Calculated properties

Formula & Space group & Method & Result \\
\hline
Os3Ru & P63/mmc & DFT-r2SCAN & unit cell volume (Z = 2) 111.0 Å³ \\
PaAu3Mg2O6 & P63/mcm & DFT-r2SCAN & volume of the unit cell 337.2 Å³; number of formula units Z 2 \\
Si3As4 & I-42m & r²SCAN+rVV10 & unit cell volume 301.7 Å³; number of atoms in the cell 14; volume per atom 21.55 Å³ \\
AgRhBa3 & P21/m & DFT-r2SCAN & volume of the conventional unit cell 373.2 Å³; number of atoms in the cell 10 \\
Sn5Si3C2 & Cm & PET-OMat-S (machine-learned potential) & unit-cell volume 432.8 Å³; number of formula units Z 2; volume per atom 21.64 Å³ \\
barium metastannate & P63/mmc & PET-OMat-S (machine-learned potential) & unit-cell volume (Z = 2) 170.8 Å³; volume per atom 17.08 Å³ \\
SmPtGe & Cmcm & DFT-PBEsol & unit cell volume 249.8 Å³; number of formula units Z 4 \\
Ga4Tl4SSe7 & P3m1 & r²SCAN+D3(BJ) & unit-cell volume 434.9 Å³; number of formula units Z 1 \\
ferric fluoride & I4/mcm & r²SCAN+U & volume of the unit cell 221.8 Å³; number of formula units Z 4 \\
Pt3Sr2BaSb3 & R32 & PET-MAD-S 1.6 (machine-learned potential) & unit cell volume (hexagonal axes) 759.6 Å³; number of atoms in the cell 27 \\
CuZnAg8La10 & I4/mmm & DFT-r2SCAN & unit cell volume 1091 Å³; number of formula units Z 2; volume per atom 27.28 Å³ \\
HgZn3S4 & R3m & r²SCAN+rVV10 & conventional cell volume (hexagonal axes) 498.2 Å³; number of formula units Z 3; volume per atom 20.76 Å³ \\
scheelite-type barium tungsten oxide & - & rev-vdW-DF2 & volume of the unit cell 403.0 Å³; number of formula units Z 4 \\
ilmenite-type lithium metaniobate & R-3 & vdW-DF-cx & conventional cell volume (hexagonal axes, Z = 6) 335.2 Å³ \\
Al3Sb2Se & Immm & PET-OMAD-S (machine-learned potential) & cell volume 260.0 Å³; number of formula units Z 2 \\
Ta2Ge & I4/mmm & SOGGA & cell volume 99.68 Å³; number of formula units Z 2 \\
AlSc2C2 & I4/mmm & PET-OMAD-S (machine-learned potential) & unit-cell volume 135.2 Å³; number of atoms in the cell 10 \\
HfFe4P12 & Im-3 & DFT-r2SCAN & cell volume (Z = 2) 458.7 Å³; volume per atom 13.49 Å³ \\
zinc-blende CdS & F-43m & DFT-PBEsol & cell volume V (Z = 4) 197.6 Å³; volume per atom 24.70 Å³ \\
caesium magnesium chloride & R-3m & DFT-PBEsol & volume of the conventional unit cell (hexagonal axes) 1206 Å³; number of atoms in the cell 45; volume per atom 26.79 Å³ \\
RhZrCa & P4/nmm & DFT-r2SCAN & volume of the conventional unit cell (Z = 2) 148.6 Å³ \\
Al6Ni5Co & P2/m & DFT-PBE & unit cell volume 144.3 Å³; number of atoms in the cell 12 \\
TiCa2O4 & Pbca & DFT-r2SCAN & volume of the unit cell (Z = 4) 346.9 Å³ \\
Zr2Cu3NaO6 & P63/mcm & DFT-r2SCAN & unit cell volume 330.5 Å³; number of atoms in the cell 24; volume per atom 13.77 Å³ \\
FeB-type hafnium monosilicide & Pnma & HSE12s & volume of the conventional unit cell 135.9 Å³; number of atoms in the cell 8; volume per atom 16.99 Å³ \\
BaAl2S4 & P4/nbm & DFT-HSE06 & cell volume 360.9 Å³; number of atoms in the cell 14 \\
PbCoTh & P-62m & r²SCAN+rVV10 & unit cell volume (Z = 3) 194.6 Å³; volume per atom 21.63 Å³ \\
Al3Zn2NiY3 & P-62m & DFT-r2SCAN & volume of the unit cell 175.4 Å³; number of formula units Z 1 \\
PtPd2Hf & I4/mmm & DFT-r2SCAN & cell volume (8 atoms) 128.0 Å³; volume per atom 16.00 Å³ \\
Bi2SnGeSb2Te8 & Pm & rev-vdW-DF2 & cell volume 456.0 Å³; number of atoms in the cell 14 \\
Sc5ZrAu4 & P4/mmm & PET-OMat-S (machine-learned potential) & cell volume V 204.9 Å³; number of atoms in the cell 10; volume per atom 20.49 Å³ \\
USrRa2O6 & R-3 & DFT-r2SCAN & unit cell volume (hexagonal axes, 30 atoms) 540.9 Å³; volume per atom 18.03 Å³ \\